Ac3GaSi3 (actinium gallium silicide) (space group Imm2, no. 44)
functional: r²SCAN
Js: 0.062 T
spin polarization at EF: -4 %

Cs3MoBr7 (space group Cm)
functional: r2SCAN+U+rVV10
Js: 0.055 T

AgMn4O8 (silver manganese oxide) (space group I4/m, no. 87)
functional: r2SCAN+U
Js: 1.10 T
spin polarization at EF: 100 %

Sr5Mg4In4 (space group I4/m)
functional: r²SCAN
Js: 0.001 T
spin polarization at EF: -17 %

intermetallic Pd2Pt7 (space group P-31m, no. 162)
functional: r²SCAN
Js: 0.11 T
spin polarization at EF: -15 %

Li4MnO4 (lithium manganese oxide) (space group P-1, no. 2)
functional: r2SCAN+U
Js: 0.43 T

Cs2LiNiF6 (cesium lithium nickel fluoride) (space group C2/m, no. 12)
functional: r2SCAN+U
Js: 0.070 T

Ca3Cr2Se6O18 (space group R-3c, no. 167)
functional: r2SCAN+U
Js: 0.17 T

Na2CuSe2O8 (space group P-1, no. 2)
functional: r²SCAN
Js: 0.063 T

RhK2Cl2F4 (space group I4/mmm, no. 139)
functional: r²SCAN
Js: 0.067 T

FePaMoO6 (iron protactinium molybdenum oxide) (space group P-31c, no. 163)
functional: r2SCAN+U
Js: 0.32 T

Fe2GaSi (iron gallium silicide) (space group P4/mmm, no. 123)
functional: r²SCAN
Js: 0.073 T
spin polarization at EF: -58 %

ZnCoPuO6 (zinc cobalt plutonium oxide) (space group P-31c, no. 163)
functional: r2SCAN+U
Js: 0.12 T

Np6PuO12 (neptunium plutonium oxide) (space group P-1, no. 2)
functional: r2SCAN+U
Js: 1.03 T
spin polarization at EF: 100 %

intermetallic Sc5Pd2Pt (space group I4/mcm, no. 140)
functional: r²SCAN
Js: 0.033 T
spin polarization at EF: -3 %

Na2LiPuCl6 (sodium lithium plutonium chloride) (space group R3, no. 146)
functional: r2SCAN+U
Js: 0.23 T